When anyuiite (AuPb2) is calculated with DFT-r2SCAN, the shortest Au–Au bond length is 2.87 Å and the Au–Pb nearest-neighbor distance is 3.13 Å. We ran r²SCAN+rVV10 on Ba2Cd2Sb3 in C2/m and found that its shortest Sb–Sb bond length is 2.84 Å, its Cd–Sb nearest-neighbor distance is 2.89 Å and its Ba–Sb nearest-neighbor distance is 3.45 Å. We ran DFT-r2SCAN on V3PtC in Pm-3m and found that its V–C nearest-neighbor distance is 1.98 Å and its V–Pt nearest-neighbor distance is 2.80 Å. When Mg3Pd2Ga7 in R-3m is calculated with DFT-r2SCAN, the Pd–Ga nearest-neighbor distance is 2.57 Å, the shortest Ga–Ga bond length is 2.60 Å, the Mg–Ga nearest-neighbor distance is 3.08 Å and the Mg–Pd nearest-neighbor distance is 3.08 Å. When Ca2YTaO6 in Pc is calculated with DFT-r2SCAN, the Ta–O nearest-neighbor distance is 1.97 Å, the Y–O nearest-neighbor distance is 2.21 Å and the Ca–O nearest-neighbor distance is 2.24 Å. When Sr2CdPuO6 in P2_1/c is calculated with r²SCAN+U, the Pu–O nearest-neighbor distance is 2.06 Å, the Cd–O nearest-neighbor distance is 2.28 Å and the Sr–O nearest-neighbor distance is 2.49 Å. We ran r²SCAN+rVV10 on InSiS3 in P-31m and found that its Si–S nearest-neighbor distance is 2.14 Å and its In–S nearest-neighbor distance is 2.67 Å. We ran DFT-r2SCAN on Ta5NbW6 in Immm and found that its Nb–W nearest-neighbor distance is 2.79 Å and its Ta–W nearest-neighbor distance is 2.79 Å. We ran DFT-r2SCAN on Hf2Fe5SiB2 in P4/mbm and found that its Fe–B nearest-neighbor distance is 2.11 Å, its Fe–Si nearest-neighbor distance is 2.47 Å and its Hf–B nearest-neighbor distance is 2.47 Å. When LiMn(AsO4)(CO3) in P2_1 is calculated with r²SCAN+U, the C–O nearest-neighbor distance is 1.22 Å, the As–O nearest-neighbor distance is 1.67 Å, the Mn–O nearest-neighbor distance is 1.86 Å and the Li–O nearest-neighbor distance is 1.91 Å. When CsLiNp2Te4 in Cmcm is calculated with r²SCAN+rVV10, the Li–Te nearest-neighbor distance is 2.70 Å, the Np–Te nearest-neighbor distance is 3.14 Å and the Cs–Te nearest-neighbor distance is 3.69 Å. We ran DFT-r2SCAN on Dy7Co4InGe12 in P4/m and found that its Co–Ge nearest-neighbor distance is 2.31 Å, its Dy–Ge nearest-neighbor distance is 2.93 Å and its In–Ge nearest-neighbor distance is 2.97 Å. We ran DFT-r2SCAN on MgPt4Zn3 in I4/mmm and found that its Pt–Zn nearest-neighbor distance is 2.65 Å and its Mg–Pt nearest-neighbor distance is 2.71 Å. When CaAgF5 in P2_1/c is calculated with DFT-r2SCAN, the Ag–F nearest-neighbor distance is 2.01 Å and the Ca–F nearest-neighbor distance is 2.21 Å. When GaOCl in Pmmn is calculated with r²SCAN+rVV10, the Ga–O nearest-neighbor distance is 1.93 Å and the Ga–Cl nearest-neighbor distance is 2.34 Å. When Cu2HgSiSe2S2 in C2 is calculated with DFT-r2SCAN, the Si–S nearest-neighbor distance is 2.16 Å, the Cu–S nearest-neighbor distance is 2.28 Å, the Si–Se nearest-neighbor distance is 2.30 Å and the Hg–S nearest-neighbor distance is 2.61 Å. We ran DFT-r2SCAN on CrP4 in Cc and found that its shortest P–P bond length is 2.18 Å and its Cr–P nearest-neighbor distance is 2.29 Å. We ran DFT-r2SCAN on CaMg2In3 in P6_3/mmc and found that its shortest In–In bond length is 2.97 Å, its Mg–In nearest-neighbor distance is 3.01 Å and its Ca–In nearest-neighbor distance is 3.30 Å. When MgAg5Ga6 in C2/m is calculated with DFT-r2SCAN, the Ag–Ga nearest-neighbor distance is 2.69 Å and the Mg–Ga nearest-neighbor distance is 2.77 Å. When VRu2Zn in Cmcm is calculated with DFT-r2SCAN, the V–Ru nearest-neighbor distance is 2.55 Å and the Ru–Zn nearest-neighbor distance is 2.58 Å. We ran r²SCAN+rVV10 on RbK3Ag2Sb2 in Pm and found that its Ag–Sb nearest-neighbor distance is 2.69 Å, its K–Sb nearest-neighbor distance is 3.55 Å, its shortest K–K bond length is 3.60 Å and its Rb–K nearest-neighbor distance is 3.62 Å. When Nb14WAu in Cmmm is calculated with DFT-r2SCAN, the shortest Nb–Nb bond length is 2.78 Å, the Nb–W nearest-neighbor distance is 2.78 Å and the Nb–Au nearest-neighbor distance is 2.85 Å. We ran DFT-r2SCAN on YAcCo4B4 in P4/mmm and found that its Co–B nearest-neighbor distance is 1.97 Å, its Y–B nearest-neighbor distance is 2.91 Å and its Ac–B nearest-neighbor distance is 3.15 Å. We ran DFT-r2SCAN on Th2Te3O11 in P21/c and found that its Te–O nearest-neighbor distance is 1.87 Å and its Th–O nearest-neighbor distance is 2.21 Å. When ScCr3O9 in Cc is calculated with r²SCAN+U, the Cr–O nearest-neighbor distance is 1.63 Å and the Sc–O nearest-neighbor distance is 2.07 Å. When Ba8PdAg2 in C2/m is calculated with DFT-r2SCAN, the Ba–Pd nearest-neighbor distance is 3.15 Å and the Ba–Ag nearest-neighbor distance is 3.37 Å. We ran r²SCAN+rVV10 on C24H22CuN4O10S2 in P-1 and found that its O–S nearest-neighbor distance is 1.46 Å and its N–Cu nearest-neighbor distance is 1.94 Å. When C18H20Cl6N2O2Pt in P-1 is calculated with r²SCAN+rVV10, the H–O nearest-neighbor distance is 0.97 Å, the N–H nearest-neighbor distance is 1.05 Å, the H–C nearest-neighbor distance is 1.08 Å, the N–C nearest-neighbor distance is 1.32 Å, the shortest C–C bond length is 1.37 Å and the Pt–Cl nearest-neighbor distance is 2.33 Å. When CdSb2H4F16 in P-1 is calculated with r²SCAN+rVV10, the H–F nearest-neighbor distance is 0.96 Å, the Sb–F nearest-neighbor distance is 1.86 Å and the Cd–F nearest-neighbor distance is 2.20 Å. We ran DFT-r2SCAN on Na2BeTiS4 in I-4 and found that its Be–S nearest-neighbor distance is 2.12 Å, its Ti–S nearest-neighbor distance is 2.27 Å and its Na–S nearest-neighbor distance is 2.78 Å. When MgTi2Fe8Ga in R3m is calculated with DFT-r2SCAN, the shortest Fe–Fe bond length is 2.38 Å, the Ti–Fe nearest-neighbor distance is 2.77 Å, the Fe–Ga nearest-neighbor distance is 2.80 Å and the Mg–Fe nearest-neighbor distance is 2.82 Å. We ran DFT-r2SCAN on Ag5Au6Al in Cmmm and found that its Au–Al nearest-neighbor distance is 2.80 Å and its Ag–Au nearest-neighbor distance is 2.82 Å.